Computed values

* hexagonal Nb<sub>2</sub>O<sub>9</sub>Sr<sub>4</sub> (P6<sub>3</sub>/m): G0W0 from r2SCAN (with r2SCAN's spin-orbit coupling added) smallest direct bandgap in single-shot GW (G₀W₀) with spin–orbit effects 6.39 eV, theoretical minimum direct gap minus fundamental gap from G0W0 with spin-orbit coupling 0.09 eV
* inverse weberite ZnFeF<sub>5</sub>·2H<sub>2</sub>O: HSE maximum absolute local magnetic moment on Fe (atomic-sphere integration) 4.12 μ_B; vs expt.: ZnFeF5(H2O)2 (phase not stated): ordered moment = 3.78 μB (for Fe, 1.5 K, Fe3+, neutron powder diffraction)
* HfIr<sub>3</sub>(100) [Pm-3m] with a PrMg<sub>2</sub>(100) [Fd-3m] overlayer: r2SCAN+rVV10 work per unit area to separate the interface into two free surfaces 4.03 J/m2, minimum interfacial distance 2.64 Å, contact potential difference (CPD) -2.06 eV
* La<sub>3</sub>Pt on an a-HfO<sub>2</sub> substrate: r²SCAN (remark: a learned potential made the glass) separated-electrode WF 2.659 eV
* cubic As<sub>7</sub>BiGa<sub>8</sub> (F-43m): r²SCAN lattice thermal conductivity κ<sub>a</sub> at room temperature from r2SCAN BTE calculations 18.62 W/m·K, r2SCAN lattice thermal conductivity κ<sub>L</sub> in the b direction at room temperature from the phonon Boltzmann equation 18.62 W/m·K, κ<sub>ph</sub> ∥ c (300 K, BTE, r2SCAN) 18.62 W/m·K, phonon mean free path at which the normalized cumulative κ<sub>L</sub> reaches 0.5 (BTE with r2SCAN, T = 300 K) 112.7 nm, isotopically pure average lattice thermal conductivity at room temperature (r2SCAN, BTE) 18.87 W/m·K, proportion of heat-carrying phonon scattering due to four-phonon interactions in an r2SCAN BTE calculation at room temperature 9.3 %
* CsRb2KSb2O5 (Cm): r²SCAN volume per atom 24.2 Å³/atom
* LaGeSbO6 (P312): r²SCAN E<sub>form</sub> -2.36 eV/atom
* a-Pb–O–Bi–Al–Si (18.3 at.% Pb, 57.5 at.% O, 12.2 at.% Bi, 6.1 at.% Al and 5.9 at.% Si): r2SCAN+rVV10 (remark: a learned potential made the glass; this method failed its lab check; its conductivities tend to be low) harmonic (Allen-Feldman) thermal conductivity at 600 K 0.439 W/m·K